{"compound": "GeBr₂Cl₂", "space_group": "F4̄3m, cubic", "system": "gap: HSE06", "method": "the Bethe-Salpeter equation (on r2SCAN's bands)", "binding energy of the lowest singlet exciton by the Bethe-Salpeter equation [eV]": 1.358, "height of the first bright exciton above the lowest singlet [meV]": 488, "total oscillator strength of the first bright exciton [per nm³]": 0.75, "best-polarised oscillator strength of the first bright exciton [per nm³]": 0.8, "height of the lowest singlet exciton above the lowest triplet [meV]": 346.5}
{"compound": "AlGaH₄S₂BrCl₅", "space_group": "P1, triclinic", "system": "gap: G0W0", "method": "the Bethe-Salpeter equation (on r2SCAN's bands)", "binding energy of the lowest singlet exciton by the Bethe-Salpeter equation [eV]": 1.530, "height of the first bright exciton above the lowest singlet [meV]": 0.000, "separation of the lowest singlet from the first that isn't dark [meV]": 0.000, "total oscillator strength of the first bright exciton [per nm³]": 0.11, "best-polarised oscillator strength of the first bright exciton [per nm³]": 0.3, "height of the lowest singlet exciton above the lowest triplet [meV]": 354.6}